First-principles data

| formula | symmetry | case | method | result |
|---|---|---|---|---|
| monoclinic Ba1 Ce1 Se4 | C2/m | - | r²SCAN+rVV10 | states at the Fermi level per eV per atom of its element (Ba 5d) 0.021; states at the Fermi level per eV per atom of its element (Ce 5d) 0.045; states at the Fermi level per eV per atom of its element (Ce 4f) 2.55; states at the Fermi level per eV per atom of its element (Se 4p) 0.13 |
| rhombohedral As2 Np1 O8 Rb1 | R-3 | - | r²SCAN+U | site moments (Np) 1.87 μB |
| rhombohedral Ba2 Ga1 Ir1 | R3m | - | r²SCAN+rVV10 | absorption of a small sphere in water (400 to 700 nm) 24 μm²/μm³; absorption of a small sphere in water (700 to 1350 nm) 8.3 μm²/μm³ |
| HfZr2SiO8 | I-42m | at 15 GPa | CAM-B3LYP | volume 10 Å³/atom |